r2SCAN meta-GGA run on ordered Hf₀.₇₅Zr₀.₂₅N (space group Pm3̄m) finished: ρ_calc = 12.11 g/cc, energy above the convex hull of competing phases = 51 meV per atom, E_coh = 7.38 eV/atom, D(EF) = 0.31 per eV per atom